Formula  Space group  Case  Theory  Remark  Result
C2H2AgN7O4  P2_12_12_1  -  r2SCAN+rVV10  -  in-plane m$_{e}$* 7.9 m_e; electron DOS effective mass 6.4 m_e; effective density of states in the conduction band at 300 K 4.1e+20 cm^-3; gap to the next-higher conduction band 0.00 eV; effective hole mass 6.7 m_e; hole effective mass parallel to the layers 4.5 m_e
C$_{4}$H$_{5}$NO$_{2}$S$_{2}$  P2$_{1}$2$_{1}$2$_{1}$, No. 19  -  hybrid DFT (HSE06)  -  theoretical energy gap 3.98 eV
AlGa$_{6}$In  Amm2, No. 38  -  DFT (r2SCAN)  -  In 5s partial density of states at the Fermi level per eV per In atom 0.11; In 5p partial density of states at the Fermi level per eV per In atom 0.27; Ga 4s partial density of states at the Fermi level per eV per Ga atom 0.10; Ga 4p partial density of states at the Fermi level per eV per Ga atom 0.33; Al 3p partial density of states at the Fermi level per eV per Al atom 0.30
CoGe$_{2}$Lu  Cmcm, No. 63  -  DFT (r2SCAN)  -  ρ × λ (worst axis) 39.9 ×10⁻¹⁶ Ω m²
IrMn$_{3}$Ti$_{4}$  Pmmm, No. 47  -  DFT (r2SCAN)  -  ρ × λ (worst axis) 15.6 ×10⁻¹⁶ Ω m²; current spin polarization -24 %
B$_{3}$O$_{6}$Sb  C2, No. 5  (11-1) facet  r2SCAN+rVV10  -  γ$_{surf}$ 0.87 J m-2
GaNb$_{5}$Sn$_{2}$  I4/mcm, No. 140  La in dilute solid solution  DFT (r2SCAN)  it replaces Nb; with a chemical potential of -0.39 eV for the replaced atom  E$_{sol}$ relative to the pure solute element 1.33 eV
gadolinium aluminate perovskite  Pnma, No. 62  -  DFT (r2SCAN)  -  directionally averaged linear thermal expansion coefficient α$_{L}$ at 1000 K 8.9 ×10⁻⁶ K⁻¹; directionally averaged linear thermal expansion coefficient α$_{L}$ at 1300 K 9.0 ×10⁻⁶ K⁻¹
CuLaPtSn$_{2}$  P4/nmm, No. 129  -  DFT (r2SCAN)  -  R(450 nm) 45 %; R(550 nm) 49 %; R(633 nm) 49 %; R(650 nm) 49 %
AlV2O4  I41/amd  -  r2SCAN+U  -  V quadrupolar coupling constant C$_{Q}$ (absolute value) 5.52 MHz; highest ν$_{NQR}$(V) 1.14 MHz; O-site V$_{zz}$ 3.15 ×10²¹ V/m²; asymmetry parameter η of the O EFG tensor 0.24; O quadrupolar coupling constant C$_{Q}$ (absolute value) 1.95 MHz; highest ν$_{NQR}$(O) 0.579 MHz
tungsten disulfide (0001) on a magnesium antimonide (01-11) substrate, lattice match 3  -  -  r2SCAN+rVV10 with HSE06 band edges  -  valence band offset E$_{v}$(WS$_{2}$) − E$_{v}$(Mg$_{3}$Sb$_{2}$) -0.0728 eV; conduction band offset E$_{c}$(WS$_{2}$) − E$_{c}$(Mg$_{3}$Sb$_{2}$) 0.914 eV
Ba2LaBiO6  R-3  -  DFT (r2SCAN)  -  Ba 5p PDOS per atom integrated over occupied states 5.9; normalized first moment of the occupied Ba 5p projected density of states about the VBM -10.58 eV; La 5d PDOS per atom integrated over occupied states 1.3; normalized first moment of the occupied La 5d projected density of states about the VBM -1.88 eV; La 4f PDOS per atom integrated over occupied states 0.3; normalized first moment of the occupied La 4f projected density of states about the VBM -0.91 eV